Computed values

compound, space group, case, functional, volume per atom [Å³ per atom]
MgBr2, P-3m1, -, r²SCAN+rVV10, 26
delta-Al3Ni2, -, -, MEAM (force field), 14
NiPdZnGa, F-43m, -, r2SCAN, 13
AsBi3Sn2Zn2, "C2, No. 5", -, HSE06, 32
KMg3SbTe2, "P63/mmc, No. 194", -, r2SCAN, 33
TiPd7, I4/mmm, +2.4% biaxial strain in the (100) plane, vdW-DF2, 17
F6NiPd, "R-3, No. 148", -, r2SCAN, 12
FeCoAu2, P4/mmm, -, r2SCAN, 15